Computed values

MnBa2Te2F2 (#115) | r2SCAN+rVV10 | C11 85.6 GPa | C12 24.8 GPa | C13 36.4 GPa | C33 47.7 GPa | C44 30.5 GPa | C66 21.3 GPa
amorphous hafnium-silicon-nitrogen-oxygen (18.2 at.% Hf, 18.2 at.% Si, 18.2 at.% N and 45.5 at.% O), S_O | hybrid DFT (HSE06) (remark: this method missed its lab check in oxides; a learned potential made the glass) | standard deviation of the site distribution of vertical levels for the +1 to 0 transition, referenced to the valence band top 0.48 eV
GaBe2CuTe4 (#121) | r2SCAN+rVV10 and r2SCAN | max. thickness-shear k² 0.7 % | highest e_31,f under substrate clamping 0.17 C m⁻² | (e_31,f²/ε)_max 0.3 GPa
MgCd3S4 (R3m), -4.5% biaxial strain in the (10-10) plane, other dimensions held | HISS (remark: without LO-TO splitting) | ω_max(Γ) 420 1/cm